First-principles data

DFT (r2SCAN) run on Zn4Ga2As3I5 (space group Pmm2) finished: total spin moment per formula unit = 0.00 μB
r2SCAN+rVV10 run on ScInTe3 (space group No. 160) finished: total spin moment per formula unit = 0.00 μB
DFT (r2SCAN) run on Hf21TlSn3GeC14Sb10 (space group No. 146) finished: total spin moment per formula unit = 0.00 μB
DFT (r2SCAN) run on NbBeC (space group P-6m2) finished: total spin moment per formula unit = 0.00 μB
DFT (r2SCAN) run on perovskite calcium titanate (space group No. 62) finished: total spin moment per formula unit = 0.00 μB
DFT (r2SCAN) run on PtZnSi (space group No. 129) finished: total spin moment per formula unit = 0.00 μB
DFT (r2SCAN) run on Pd7Al12 (space group No. 156) finished: total spin moment per formula unit = 0.00 μB
r2SCAN+U run on V4HO5 (space group P2/c) finished: total spin moment per formula unit = 0.00 μB
DFT (r2SCAN) run on NaTi3N4 (space group R-3m) finished: total spin moment per formula unit = 0.00 μB
OFR2 run on CrNiRh2 (space group No. 123) (remark: doubtful) finished: total spin moment per formula unit = 0.89 μB
HSE06+D3 run on honeycomb sodium iridate finished: total spin moment per formula unit = 1.00 μB
hybrid DFT (HSE06) run on Cu2HgSiSe3S (space group No. 8) finished: total spin moment per formula unit = 0.00 μB